Simulation summary

We ran PBEsol+DMFT on MgZrPdGa [F-43m] and found that its maximum long-time d-shell magnetic moment in the paramagnetic phase is 0.018 μB, its largest instantaneous d-shell magnetic moment is 0.728 μB and its quasiparticle mass renormalization is 1.008.